DFT results

r²SCAN gives PbEu2I6 (P42/m) a magnetic moment of 14.00 μB per formula unit.
r2SCAN+rVV10 gives MnMgGe (P4/nmm) a magnetic moment of 0.00 μB per formula unit.